Calculated properties

We ran PBEsol on Co3Ni2Pd in P-6m2 and found that its near-Fermi-level density of states (DOS, window half-width ≈ 0.2 eV) is 1.037 states/eV per atom, its DOS spin polarization near EF is -68.71 % and its max. atomic spin moment ms is 1.809 μ_B.
When CdSSn in P3m1 is calculated with LAK, the near-Fermi-level density of states (DOS, window half-width ≈ 0.2 eV) is 0.314 states/eV per atom and the avg. Fermi velocity vF is 7.156 10⁵ m/s.
When Pd5AuSb in P4/mmm is calculated with r2SCAN, the near-Fermi-level density of states (DOS, window half-width ≈ 0.2 eV) is 0.478 states/eV per atom, the Voigt–Reuss–Hill shear modulus is 40.62 GPa, the modulus of elasticity (Hill average) is 112.1 GPa, the c11 is 186.4 GPa, the c12 is 132.5 GPa and the c13 is 143.4 GPa.
We ran OFR2 on CdCo4In3 in P4/mmm (in the Co4ZnIn3 lattice) and found that its near-Fermi-level density of states (DOS, window half-width ≈ 0.2 eV) is 0.560 states/eV per atom.